Computed values

orthorhombic Gd1 In1 O6 W1 in No. 33 | HSE06 | theoretical band gap 4.42 eV
triclinic C10H15LiO2S in No. 2 | HSE06 | theoretical band gap 4.98 eV
tetragonal La1 Na1 O4 V1 in No. 129 | HSE12 (remark: not the ground state) | theoretical band gap 3.27 eV
PtUSe4 in P2/m | HSE06 | theoretical band gap 0.71 eV
trigonal S2 Se1 Sr3 in No. 164 | GW (G0W0 from r²SCAN) | theoretical band gap 4.12 eV
cubic F6 Pb1 Ti1 in No. 225, +1.5% uniaxial strain along [001] | HISS | theoretical band gap 6.08 eV
orthorhombic Ag1 F8 Li2 Rh1 in No. 65 | HSE06 | theoretical band gap 2.06 eV
monoclinic Br2 Pt1 S1 in No. 11, +2% biaxial strain in the (100) plane, other dimensions held | HSE06 | theoretical band gap 2.12 eV
CuTe2S in Cm | HSE06 | theoretical band gap 0.00 eV
HgMnS2 in R3m | r2SCAN | theoretical band gap 0.93 eV
rock salt lead selenide in No. 225 | QSGW | theoretical band gap 0.99 eV; vs expt.: band gap 0.28 eV (300 K)
trigonal Pd2 Pt1 Sc3 in No. 164 | r2SCAN | theoretical band gap 0.00 eV
monoclinic Dy1 Li2 S4 Y1 in No. 10 | r2SCAN (remark: 4f levels left out) | theoretical band gap 2.35 eV
rhombohedral Cs1 F6 Fe1 in No. 166 | B1WC | theoretical band gap 3.48 eV
alpha-tin monosulfide in No. 62 | HSE06 | theoretical band gap 1.34 eV; vs expt.: band gap 1.08 eV (orthorhombic, single crystal, 300 K, indirect, optical absorption)
cubic Bi1 Br6 In1 Rb2 in No. 225 | evGW0@r²SCAN | theoretical band gap 1.68 eV
trigonal Ba1 I1 O6 Tl1 in No. 149 | HSE06 | theoretical band gap 3.38 eV
Ca2AuO2Cl in R-3m, -1% biaxial strain in the (0001) plane | HSE06 (remark: doubtful: the k-points may have missed a band edge, or a crossing of bands) | theoretical band gap 4.02 eV
monoclinic Mn7 O14 Si3 in No. 4 | r²SCAN+U | theoretical band gap 1.02 eV
HP-clinoenstatite magnesium metasilicate | GLLB-SC | theoretical band gap 8.46 eV; vs expt.: MgSiO3 (enstatite, Pbca): band gap 8.8 eV (300 K, normal-incidence specular reflectance)
monoclinic Al1 In1 S3 in No. 9 | r²SCAN+SOC | theoretical band gap 2.21 eV
tetragonal V1 Zr8 in No. 139, +3% biaxial strain in the (001) plane, other dimensions held | PBEsol+DMFT | theoretical band gap 0.00 eV
γ-indium monoselenide in No. 160, +1.12% shear strain between [1-100] and [11-20] | DD-RSH-CAM | theoretical band gap 1.49 eV; vs expt.: unstrained InSe (γ, R3m): band gap 1.26 eV (single crystal, 300 K, direct)
orthorhombic ordered Sn0.625Si0.375 in No. 38 | r²SCAN+SOC | theoretical band gap 0.00 eV